When tetragonal In4MnZnSe8 [No. 81] is calculated with r2SCAN+rVV10, the nearest neighbours (Zn–Se) is 2.47 Å, the nearest neighbours (Mn–Se) is 2.53 Å and the nearest neighbours (In–Se) is 2.60 Å.

When Cu on Ag's site in AgCuAl2Se4 [I-42m] (in the growth that favours it most) is calculated with r2SCAN with HSE06 band edges, the formation energy with Fermi level at valence band top (charge 0) is -0.10 eV.

When BeB2O4 [I-4] is calculated with DD-r2SCANH, the excess of the least direct gap over the band gap by DD-r2SCANH is 0.21 eV.

When the β-Al0.25In0.25Ga1.5O3/β-In0.5Al0.5GaO3 heterojunction, coherently strained to (010)-oriented β-Ga2O3 is calculated with a dielectric-dependent hybrid + spin-orbit coupling (remark: this method failed a lab check: barrier for holes), the hole barrier from the first layer into the second is -0.205 eV.